Calculations on MgZrIn (space group No. 38) with DFT-r2SCAN (remark: metallic, and in good metals electrons carry most of the heat) yield a bulk over shear modulus of 1.50, a longitudinal sound speed of 5.02 km/s, a transverse sound speed of 2.98 km/s, a mean sound speed of 3.30 km/s, a Debye temperature of 352 K and a minimum lattice thermal conductivity of 0.78 W/(m K).
Calculations on alpha-lithium antimonide with DFT-r2SCAN yield a bulk over shear modulus of 1.15, a longitudinal sound speed of 4.62 km/s, a transverse sound speed of 2.93 km/s, a mean sound speed of 3.22 km/s, a Debye temperature of 355 K and a minimum lattice thermal conductivity of 0.80 W/(m K).
Calculations on C$_{10}$H$_{8}$N$_{4}$O$_{2}$ (space group No. 2) with r2SCAN+rVV10 yield a bulk over shear modulus of 2.21, a longitudinal sound speed of 3.66 km/s, a transverse sound speed of 1.94 km/s, a mean sound speed of 2.17 km/s, a Debye temperature of 302 K and a minimum lattice thermal conductivity of 0.92 W/(m K).
Calculations on SrZr(AsO$_{4}$)$_{2}$ (space group No. 12) with DFT-r2SCAN yield a bulk over shear modulus of 1.53, a longitudinal sound speed of 4.97 km/s, a transverse sound speed of 2.93 km/s, a mean sound speed of 3.25 km/s, a Debye temperature of 392 K and a minimum lattice thermal conductivity of 0.99 W/(m K).
With r2SCAN+rVV10, we obtain for gadolinium oxybromide (space group No. 129) a bulk over shear modulus of 1.35, a longitudinal sound speed of 3.40 km/s, a transverse sound speed of 2.08 km/s, a mean sound speed of 2.30 km/s, a Debye temperature of 250 K and a minimum lattice thermal conductivity of 0.56 W/(m K).
With DFT-r2SCAN, we obtain for TiTa$_{2}$V$_{2}$B$_{6}$ (space group No. 65) (remark: metallic, and in good metals electrons carry most of the heat) a bulk over shear modulus of 1.19, a longitudinal sound speed of 8.20 km/s, a transverse sound speed of 5.16 km/s, a mean sound speed of 5.68 km/s, a Debye temperature of 793 K and a minimum lattice thermal conductivity of 2.3 W/(m K).
With DFT-r2SCAN, we obtain for Ag$_{6}$AuF$_{12}$ (space group No. 2) a bulk over shear modulus of 5.07, a longitudinal sound speed of 3.09 km/s, a transverse sound speed of 1.22 km/s, a mean sound speed of 1.38 km/s, a Debye temperature of 166 K and a minimum lattice thermal conductivity of 0.50 W/(m K).
With r2SCAN+rVV10, we obtain for InSbTe$_{2}$ (space group No. 123) (remark: metallic, and in good metals electrons carry most of the heat) a bulk over shear modulus of 2.47, a longitudinal sound speed of 3.47 km/s, a transverse sound speed of 1.78 km/s, a mean sound speed of 1.99 km/s, a Debye temperature of 190 K and a minimum lattice thermal conductivity of 0.40 W/(m K).
With DFT-r2SCAN, we obtain for vanadium(III) sulfide (space group No. 14) a bulk over shear modulus of 1.36, a longitudinal sound speed of 6.03 km/s, a transverse sound speed of 3.67 km/s, a mean sound speed of 4.06 km/s, a Debye temperature of 468 K and a minimum lattice thermal conductivity of 1.1 W/(m K).
Calculations on Hf$_{2}$GaAl (space group No. 11) with DFT-r2SCAN (remark: metallic, and in good metals electrons carry most of the heat) yield a bulk over shear modulus of 1.68, a longitudinal sound speed of 4.74 km/s, a transverse sound speed of 2.73 km/s, a mean sound speed of 3.03 km/s, a Debye temperature of 341 K and a minimum lattice thermal conductivity of 0.81 W/(m K).
Calculations on SrHPO$_{3}$·H$_{2}$O (space group No. 14) with r2SCAN+rVV10 yield a bulk over shear modulus of 3.97, a longitudinal sound speed of 4.43 km/s, a transverse sound speed of 1.92 km/s, a mean sound speed of 2.17 km/s, a Debye temperature of 289 K and a minimum lattice thermal conductivity of 0.92 W/(m K).
With r2SCAN+rVV10, we obtain for PtSnF$_{6}$ (space group No. 12) a bulk over shear modulus of 2.98, a longitudinal sound speed of 2.97 km/s, a transverse sound speed of 1.43 km/s, a mean sound speed of 1.61 km/s, a Debye temperature of 198 K and a minimum lattice thermal conductivity of 0.55 W/(m K).
With DFT-r2SCAN, we obtain for KCu$_{2}$H$_{3}$Se$_{2}$O$_{10}$ (space group No. 12) a bulk over shear modulus of 1.86, a longitudinal sound speed of 4.80 km/s, a transverse sound speed of 2.68 km/s, a mean sound speed of 2.99 km/s, a Debye temperature of 395 K and a minimum lattice thermal conductivity of 1.1 W/(m K).
Calculations on CrSn$_{2}$F$_{6}$ (space group No. 2) with r2SCAN+U+rVV10 yield a bulk over shear modulus of 1.68, a longitudinal sound speed of 2.97 km/s, a transverse sound speed of 1.71 km/s, a mean sound speed of 1.90 km/s, a Debye temperature of 227 K and a minimum lattice thermal conductivity of 0.57 W/(m K).
Calculations on Ag$_{5}$VS$_{4}$F$_{2}$ (space group No. 38) with DFT-r2SCAN yield a bulk over shear modulus of 8.82, a longitudinal sound speed of 3.50 km/s, a transverse sound speed of 1.10 km/s, a mean sound speed of 1.25 km/s, a Debye temperature of 139 K and a minimum lattice thermal conductivity of 0.44 W/(m K).
With DFT-r2SCAN, we obtain for ScRh$_{6}$Ga$_{5}$ (space group No. 65) (remark: metallic, and in good metals electrons carry most of the heat) a bulk over shear modulus of 2.59, a longitudinal sound speed of 5.50 km/s, a transverse sound speed of 2.78 km/s, a mean sound speed of 3.11 km/s, a Debye temperature of 385 K and a minimum lattice thermal conductivity of 1.1 W/(m K).
Calculations on BaPtGa$_{2}$ (space group No. 63) with DFT-r2SCAN (remark: metallic, and in good metals electrons carry most of the heat) yield a bulk over shear modulus of 2.59, a longitudinal sound speed of 3.41 km/s, a transverse sound speed of 1.72 km/s, a mean sound speed of 1.93 km/s, a Debye temperature of 200 K and a minimum lattice thermal conductivity of 0.46 W/(m K).
Calculations on YCu$_{2}$Sn (space group No. 194) with DFT-r2SCAN (remark: metallic, and in good metals electrons carry most of the heat) yield a bulk over shear modulus of 2.22, a longitudinal sound speed of 4.49 km/s, a transverse sound speed of 2.38 km/s, a mean sound speed of 2.66 km/s, a Debye temperature of 299 K and a minimum lattice thermal conductivity of 0.73 W/(m K).
With DFT-r2SCAN, we obtain for Hf$_{2}$FeCoIr$_{2}$Al$_{2}$ (space group No. 115) (remark: metallic, and in good metals electrons carry most of the heat) a bulk over shear modulus of 1.85, a longitudinal sound speed of 5.25 km/s, a transverse sound speed of 2.94 km/s, a mean sound speed of 3.27 km/s, a Debye temperature of 398 K and a minimum lattice thermal conductivity of 1.0 W/(m K).
With DFT-r2SCAN, we obtain for IrAg$_{2}$Zn$_{8}$ (space group No. 71) (remark: metallic, and in good metals electrons carry most of the heat) a bulk over shear modulus of 3.45, a longitudinal sound speed of 4.03 km/s, a transverse sound speed of 1.84 km/s, a mean sound speed of 2.08 km/s, a Debye temperature of 251 K and a minimum lattice thermal conductivity of 0.71 W/(m K).
With r2SCAN+U, we obtain for Sr$_{2}$Co$_{3}$O$_{8}$ (space group No. 2) a bulk over shear modulus of 2.72, a longitudinal sound speed of 6.26 km/s, a transverse sound speed of 3.11 km/s, a mean sound speed of 3.49 km/s, a Debye temperature of 454 K and a minimum lattice thermal conductivity of 1.3 W/(m K).
Calculations on Ca$_{2}$MgSnN (space group No. 123) with DFT-r2SCAN (remark: metallic, and in good metals electrons carry most of the heat) yield a bulk over shear modulus of 1.34, a longitudinal sound speed of 5.78 km/s, a transverse sound speed of 3.53 km/s, a mean sound speed of 3.90 km/s, a Debye temperature of 420 K and a minimum lattice thermal conductivity of 0.94 W/(m K).
With DFT-r2SCAN, we obtain for Ca2RhCu2 (space group Immm) (remark: metallic, and in good metals electrons carry most of the heat) a bulk over shear modulus of 2.52, a longitudinal sound speed of 4.50 km/s, a transverse sound speed of 2.29 km/s, a mean sound speed of 2.57 km/s, a Debye temperature of 284 K and a minimum lattice thermal conductivity of 0.70 W/(m K).
Calculations on Mg$_{2}$AgAl$_{3}$ (space group No. 194) with DFT-r2SCAN (remark: metallic, and in good metals electrons carry most of the heat) yield a bulk over shear modulus of 2.26, a longitudinal sound speed of 5.73 km/s, a transverse sound speed of 3.03 km/s, a mean sound speed of 3.38 km/s, a Debye temperature of 384 K and a minimum lattice thermal conductivity of 0.95 W/(m K).